Calculated properties

Q: What does GFN1-xTB (tight binding) give for ordered Si0.5Sn0.5 (space group Pm-3m, cubic)?
A: The unit-cell volume is 34.41 Å³ and the number of atoms in the cell is 2.

Task: estimate the r²SCAN result for L21-AlNi2Ti.
Answer: unit-cell volume 199.9 Å³ and number of formula units Z 4